Computed values

* tetragonal AlIr2B2 [I4/mmm]: r2SCAN volume of the unit cell (10 atoms) 112.9 Å³
* monoclinic ZrGeSi2O8 [P2/m]: PET-OMat-S (machine-learned potential) volume of the unit cell 116.0 Å³, number of atoms in the cell 12
* monoclinic PbMg [C2/m]: EAM (force field) volume of the unit cell (8 atoms) 206.9 Å³
* cubic NiCo3 [Pm-3m]: LDA volume of the unit cell (Z = 1) 40.18 Å³, volume per atom 10.04 Å³
* orthorhombic SnHf2Se6 [Immm]: MACE-MPA-0 (machine-learned potential) volume of the unit cell 431.2 Å³, number of atoms in the cell 18
* ZrSi2 [Cmcm]: PBE volume of the unit cell 201.6 Å³, number of formula units Z 4
* rhombohedral Am3Na5O8 [R-3m]: r2SCAN volume of the unit cell (hexagonal axes, Z = 3) 676.8 Å³
* tetragonal Bi2Nb2Ta7 [I4/mmm]: r2SCAN volume of the unit cell 453.6 Å³, number of formula units Z 2, volume per atom 20.62 Å³
* orthorhombic GaAsO4 [C222_1]: SCAN0 volume of the unit cell (Z = 4) 359.3 Å³
* orthorhombic BiLiRb2 [Cmcm]: r2SCAN+SOC volume of the unit cell 665.7 Å³, number of atoms in the cell 16
* monoclinic Ir3RhCo4 [C2/m]: r2SCAN volume of the unit cell (16 atoms) 202.9 Å³
* orthorhombic NbTaN2 [Imm2]: rVV10 volume of the unit cell 89.90 Å³, number of formula units Z 2
* monoclinic Hg10Au3AgMg2 [Cm]: PBEsol volume of the unit cell (32 atoms) 688.3 Å³
* Al5Te6 [C2/m]: HSE12s volume of the unit cell 563.3 Å³, number of formula units Z 2
* Cu3PS4 [Pmn21]: r2SCAN+rVV10 volume of the unit cell 270.9 Å³, number of formula units Z 2
* tetragonal Ru3NbSi2 [P4/mmm]: r2SCAN volume of the unit cell (6 atoms) 80.64 Å³
* orthorhombic SmCsGeS4 [P2_12_12_1]: r2SCAN+rVV10 volume of the unit cell (28 atoms) 775.0 Å³, volume per atom 27.68 Å³
* hexagonal Rh4SrGe6 [P-6m2]: PBEsol volume of the unit cell 181.4 Å³, number of atoms in the cell 11
* monoclinic Fe2Ca3Si4O14 [P2_1/c]: r2SCAN+U volume of the unit cell (46 atoms) 566.3 Å³, volume per atom 12.31 Å³
* CaPdIO6 [P-31c]: r2SCAN volume of the unit cell (18 atoms) 237.4 Å³
* NiFe [P2/m]: EAM (force field) volume of the unit cell 84.10 Å³, number of formula units Z 4
* trigonal BeCd2S2Te [P3m1]: HSE06 volume of the unit cell 147.6 Å³, number of atoms in the cell 6, volume per atom 24.59 Å³
* rhombohedral InZr2As [R3m]: PET-OMAD-S (machine-learned potential) volume of the unit cell (hexagonal axes, Z = 3) 261.5 Å³
* orthorhombic WMoNb2V4Te16 [Amm2]: r2SCAN+rVV10 volume of the unit cell 1258 Å³, number of formula units Z 2, volume per atom 26.20 Å³
* tetragonal Mg2BaSi2 [I4/mmm]: PBE volume of the unit cell 239.8 Å³, number of atoms in the cell 10
* orthorhombic Si2Ge3C [Imm2]: MS-PBEl volume of the unit cell 215.4 Å³, number of atoms in the cell 12, volume per atom 17.95 Å³
* rhombohedral UZnO4 [R-3m]: r2SCAN+D4 volume of the unit cell (hexagonal axes) 207.9 Å³, number of atoms in the cell 18
* HgIn2Te4 [C2/m]: r2SCAN+rVV10 volume of the unit cell (14 atoms) 486.6 Å³
* Ga3Al3N5As [Pmm2]: SevenNet-0 (machine-learned potential) (remark: doubtful: it relaxed to a cell whose proportions differ from the given one's by over 8%) volume of the unit cell (Z = 1) 154.2 Å³
* rhombohedral Na3Li(SO4)2·6H2O [R3c]: r2SCAN0 volume of the unit cell (hexagonal axes, Z = 6) 1801 Å³
* orthorhombic Ga2PtMgBa [Imm2]: r2SCAN volume of the unit cell 227.3 Å³, number of formula units Z 2
* tetragonal Ga2Ni2Ba [I4/mmm]: r2SCAN volume of the unit cell (10 atoms) 203.1 Å³, volume per atom 20.31 Å³